First-principles data

Sr2NiPd3Sn4 (space group P-4m2) was studied in r2SCAN, where its interband ε2 (0.5 eV) equals 44, its interband ε2 (0.75 eV) equals 57, its interband ε2 (1 eV) equals 32, its interband ε2 (1.25 eV) equals 26, its interband ε2 (1.5 eV) equals 17 and its interband ε2 (2 eV) equals 10.

Within r2SCAN, SrMg2Ag2 (space group I4/mmm) is found to have an interband ε2 (0.5 eV) of 91, an interband ε2 (0.75 eV) of 38, an interband ε2 (1 eV) of 25, an interband ε2 (1.25 eV) of 18, an interband ε2 (1.5 eV) of 12 and an interband ε2 (2 eV) of 4.6.

AgGa11Sn (space group C2/m) was studied in r2SCAN, where its interband ε2 (0.5 eV) equals 274, its interband ε2 (0.75 eV) equals 169, its interband ε2 (1 eV) equals 106, its interband ε2 (1.25 eV) equals 70, its interband ε2 (1.5 eV) equals 46 and its interband ε2 (2 eV) equals 23.

Within r2SCAN, SrPtAl (space group Pbcm) is found to have an interband ε2 (0.5 eV) of 47, an interband ε2 (0.75 eV) of 28, an interband ε2 (1 eV) of 18, an interband ε2 (1.25 eV) of 14, an interband ε2 (1.5 eV) of 14 and an interband ε2 (2 eV) of 16.

YMo2Si2C (space group P4/mmm) was studied in r2SCAN, where its interband ε2 (0.5 eV) equals 49, its interband ε2 (0.75 eV) equals 35, its interband ε2 (1 eV) equals 29, its interband ε2 (1.25 eV) equals 24, its interband ε2 (1.5 eV) equals 25 and its interband ε2 (2 eV) equals 23.

Within r²SCAN+rVV10, Sn5Te6 (space group C2/m) is found to have an interband ε2 (0.5 eV) of 60, an interband ε2 (0.75 eV) of 17, an interband ε2 (1 eV) of 6.8, an interband ε2 (1.25 eV) of 8.9, an interband ε2 (1.5 eV) of 36 and an interband ε2 (2 eV) of 36.

Hf2C (space group Pnma) was studied in r2SCAN, where its interband ε2 (0.5 eV) equals 39, its interband ε2 (0.75 eV) equals 39, its interband ε2 (1 eV) equals 24, its interband ε2 (1.25 eV) equals 19, its interband ε2 (1.5 eV) equals 16 and its interband ε2 (2 eV) equals 11.

CoPt (space group P4/nmm) was studied in r2SCAN, where its interband ε2 (0.5 eV) equals 80, its interband ε2 (0.75 eV) equals 63, its interband ε2 (1 eV) equals 46, its interband ε2 (1.25 eV) equals 37, its interband ε2 (1.5 eV) equals 34 and its interband ε2 (2 eV) equals 23.